Calculated properties

Compound  Symmetry  System  Method  min. optical phonon freq. at Γ (imag. as negative) [cm^-1]
AgBi3O6  P2/m  on the lattice of CuBi3O6  PBEsol  63.53
GeVAsO6  P312  -  PET-OMat-S (machine-learned potential)  -116.9
AgNCO  P21/m  -1.5% uniaxial strain along [100]  PET-MAD-S 1.6+D3(BJ) (machine-learned potential)  36.77
Ta3Rh5  Cmmm  under biaxial strain of -0.8% in the (001) plane  r²SCAN  101.3